First-principles data

Within r2SCAN+rVV10, tungsten sulfoselenide (P-6m2, #187) (calculated at 600 K) is found to have a frequency below which phonons contribute 50% of κ$_{L}$ of 94 1/cm and a frequency below which phonons contribute 90% of κ$_{L}$ of 134 1/cm.
Within r²SCAN, neodymium magnesium titanate (P2$_{1}$/c, #14) (calculated at 600 K) is found to have a frequency below which phonons contribute 50% of κ$_{L}$ of 57 1/cm and a frequency below which phonons contribute 90% of κ$_{L}$ of 218 1/cm.